Computed values

## Ag2Cu(SeO3)2 [C2/m]
r2SCAN+rVV10 results
shear modulus μ: 13.2 GPa
modulus of elasticity: 35.9 GPa
transverse contraction ratio: 0.36
mass density: 5.47 g/cc
modulus of hydrostatic compression: 32.1 GPa
A^U: 9.6